Simulation summary

r2SCAN+rVV10 predicts that LiPbCl₃ [R3c, rhombohedral] has a unit cell volume (hexagonal axes, 30 atoms) of 710.1 Å³.
r²SCAN gives B20 manganese silicide a unit cell volume (8 atoms) of 94.56 Å³.
GGA-PBEsol gives Ta2SiGe [Pmm2] a unit cell volume of 64.27 Å³, a number of atoms in the cell of 4 and a volume per atom of 16.07 Å³.
r2SCAN+rVV10 predicts that PS₃F [Pc, monoclinic] has a unit cell volume of 224.2 Å³ and a number of formula units Z of 2.
GGA-PBE predicts that ZnGa4 [Ccce] has a unit cell volume of 378.7 Å³ and a number of atoms in the cell of 20.
GGA-PBEsol predicts that Ta₄N₅ [I4/m, tetragonal] has a unit cell volume (Z = 2) of 198.2 Å³.
PBE+U gives BaPbTi₂O₆ [Pmm2, orthorhombic] a unit cell volume of 130.9 Å³, a number of atoms in the cell of 10 and a volume per atom of 13.09 Å³.
MACE-MPA-0 (machine-learned potential) gives LaAlTa₂O₈ [Cmmm, orthorhombic] a unit cell volume of 306.7 Å³ and a number of atoms in the cell of 24.
r²SCAN gives LaBiGeO₅ [Cc, monoclinic] a unit cell volume of 504.0 Å³ and a number of atoms in the cell of 32.
r2SCAN+D3(BJ) predicts that LuInS₃ [Cmc2₁, orthorhombic] has a unit cell volume (Z = 4) of 496.0 Å³ and a volume per atom of 24.80 Å³.
GGA-PBEsol gives Y₂CuGe₆ [Amm2, orthorhombic] a unit cell volume (Z = 2) of 341.0 Å³.
GGA-PBEsol gives Ba₂RuNbO₆ [Pmmm, orthorhombic] a unit cell volume (10 atoms) of 130.7 Å³.